DFT results

* Rb2CaMgF6 (Fm-3m), at 4.5 GPa: GGA-PBEsol softest optical mode frequency at q = 0 (negative if unstable) 63.51 cm-1
* MnScTiO5 (Pbca): r²SCAN+U volume 12.1 Å^3/atom